DFT results

Free carriers (electrons) in antiperovskite Sr3SbN in Pm-3m was studied in r²SCAN + spin-orbit coupling (remark: The undoped crystal's own electrons and holes change the coefficient by 10 μV/K or more up to 10¹⁸ per cm³ at 600 K and up to 10¹⁹ at 900 K, and the second set's often at heavier doping and lower temperature too. Those values hang on the gap, and on giving electrons and holes the same relaxation time. r2SCAN usually makes a gap too narrow. HSE06 gives these bands a gap of 0.86 eV), where its Seebeck coefficient at 900 K (doping 1e+18 per cm³) equals -158 μV/K, its Seebeck coefficient at 900 K (doping 1e+19 per cm³) equals -318 μV/K and its Seebeck coefficient at 900 K (doping 1e+20 per cm³) equals -178 μV/K.
Y6N3S2O in C2/m was studied in DFT (PBEsol), where its formation energy equals -2.1 eV/atom.
1T-MoS2 (at 1 GPa) was studied in HSE06+D3(BJ), where its calculated band gap equals 0.0 eV.
Within r²SCAN+rVV10, the (010) surface plane of CuOHF in P21/c (terminated by CuF over OH) is found to have a surface energy of 0.8 J/m2.
Within r²SCAN with HSE06 band edges, Pd3Sn on AlGaN2(10-10) (remark: this method failed its lab check) is found to have an electron barrier of 2.25 eV and a hole barrier of 1.93 eV.
Within r²SCAN+rVV10, Cs4PaO5 in I4 is found to have a calculated whole band gap of the insulating spin of 3.70 eV.
Within DFT-LDA, Al3Cu4Ti in I4/mmm (remark: doubtful: it includes the strain energy of another functional's geometry) is found to have a formation energy of -0.2 eV/atom.
Within r2SCAN meta-GGA, Ti5O2 in C2/c is found to have an electrons per atom (filled shells, Ti 3d) of 2.8, a band centre from the Fermi level (filled shells, Ti 3d) of -1.66 eV, an electrons per atom (filled shells, O 2p) of 4.9 and a band centre from the Fermi level (filled shells, O 2p) of -7.59 eV.
Within DFT (PBEsol), RhAgCs2F6 in Fm-3m (keeping the Cs2KRhF6 lattice) is found to have a lowest optical phonon at the zone centre (negative if imaginary) of 57.89 cm⁻¹ and a birefringence (extraordinary less ordinary index) of 0.000.
double perovskite ScAgCs2Br6 was studied in r²SCAN+rVV10, where its energy above hull equals 0.0 meV/atom, its cohesive energy equals 3.54 eV/atom and its density equals 4.59 g/cm³.
geikielite (TiMgO3) in R-3 was studied in the Bethe-Salpeter equation for an X-ray absorption spectrum (on r²SCAN's bands), where its cross-section at the first peak of the O K edge by the Bethe-Salpeter equation equals 1.57 Mb.
Within r²SCAN+rVV10 with HSE06 band edges, Ar(111) with a CdF2(111) overlayer is found to have a valence offset (film less substrate) of 1.23 eV and a conduction offset (film less substrate) of -3.95 eV.